Computed values

When Ba3Sn2O7 (space group Cmmm) is calculated with r2SCAN+rVV10, the unit-cell volume is 368.9 Å³ and the number of atoms in the cell is 24.

We ran PBEsol on trigonal AgAl (space group P3m1, No. 156) and found that its unit-cell volume (Z = 2) is 65.30 Å³.

We ran LDA on rhombohedral MgPd (space group R3̄m, No. 166) and found that its unit-cell volume (hexagonal axes, 6 atoms) is 89.52 Å³.

When L12 AuCu₃ is calculated with AM05, the unit-cell volume is 51.06 Å³, the number of atoms in the cell is 4 and the volume per atom is 12.77 Å³.